Calculated properties

Q: What does PET-OMat-S (machine-learned potential) give for intermetallic CaMgIn [I4/mmm]?
A: The unit cell volume (12 atoms) is 342.3 Å³.

Task: estimate the PET-MAD-S 1.6+D3(BJ) (machine-learned potential) result for indium aluminum gallium antimonide (In4Al3GaSb8) [I-4m2].
Answer: unit cell volume (32 atoms) 1009 Å³ and volume per atom 31.55 Å³

Q: What does HSE12 give for copper zirconium phosphide (Cu2ZrP2) [P-3m1]?
A: The unit cell volume (Z = 1) is 77.64 Å³ and the volume per atom is 15.53 Å³.

Q: What does PET-OMAD-S (machine-learned potential) give for lead germanide (PbGe) [F-43m]?
A: The volume of the conventional unit cell is 252.9 Å³ and the number of atoms in the cell is 8.